Calculated properties

- film of orthorhombic lanthanum scandate (100) on cubic FeCo(110): r²SCAN+rVV10 (remark: this method missed its lab check) static dielectric constant ε$_⊥$ of the film perpendicular to its plane 28.0